Calculated properties

Compound	Space group	Case	Method	Work function φ [eV]	lab value
Al₃Co₂La(112̄1) surface	P6/mmm, #191	-	DFT (r2SCAN)	3.53	-
Hf₃MgN₄(210) surface	Pm3̄m, #221	outermost layer Hf₂N₂, subsurface MgHfN₂	DFT (r2SCAN)	2.35	-
IrTiSc(100) surface	Pnma, #62	9.7 Å film	DFT (r2SCAN)	2.96	-
Zn₂Ru₂SrB(101) surface	P4/mmm, #123	outermost layer Zn, subsurface SrRu	DFT (r2SCAN)	3.48	-
Al₅Ti(151) surface	Cmmm, #65	-	DFT (r2SCAN)	4.30	-
ZnZr₅Sb₃(0001) surface	P6₃/mcm, #193	outermost layer Zr₃Sb₃, subsurface Zr₂Zn	DFT (r2SCAN)	3.78	-
Ag₅Sr(101̄1) surface	P6/mmm, #191	outermost layer SrAg₂, subsurface Ag	DFT (r2SCAN)	3.01	-
AuLa₂(001) surface	Pnma, #62	4.7 Å film	SG4	2.44	-
Sr2Rh	I4/mcm	(100) surface	DFT (r2SCAN)	2.39	-
Mn₁₂Tm(101) surface	I4̄m2, #119	outermost layer Mn, subsurface TmMn₂	DFT (r2SCAN)	3.83	-
MoTiN₂(101̄0) surface	P3̄m1, #164	4.9 Å film	DFT (LDA)	4.64	-
HfZrN2	P4/mmm	(110) surface	DFT-PBEsol	2.33	-
L12 Al₃Nb(111) surface	-	-	DFT (r2SCAN)	4.50	Al3Nb (I4/mmm): work function 3.42 eV
Ru₅Nb₂Ti₃(101) surface	P4/mmm, #123	9.0 Å film	DFT-PBEsol	4.06	-
Al₆Au₂Pd(001) surface	Immm, #71	6.3 Å film	optB86b-vdW	4.67	-
ScO(112̄0) surface	R3̄m, #166	6.6 Å film	DFT (r2SCAN)	2.63	-
AlTa₂Zr₃C₂(112̄0) surface	P3m1, #156	4.7 Å film	HISS	3.49	-
Sr2YRh4Sn3	P-4m2	(100) surface, ending in SrYRh2Sn over SrRh2Sn2	DFT (r2SCAN)	3.34	-
β′-ZnAg(111) surface	-	outermost layer Ag, subsurface Zn	DFT (r2SCAN)	4.11	-
AlRuThH₂(112̄4) surface	P6₃/mmc, #194	-	DFT (r2SCAN)	3.72	-
AlCu₄(100) surface	P2₁/m, #11	8.4 Å film	TM	4.30	-
Ga₆Fe₆Y(010) surface	Immm, #71	outermost layer YGa₄, subsurface Ga	DFT (r2SCAN)	4.26	-
ordered Ge₀.₂₅Si₀.₇₅(101) surface	P4̄m2, #115	outermost layer 2 Si, subsurface GeSi	DFT (r2SCAN)	4.78	-
Al₇Sr₆O₁₆(211) surface	I4̄3d, #220	outermost layer O, subsurface SrO₂	DFT (r2SCAN)	3.07	-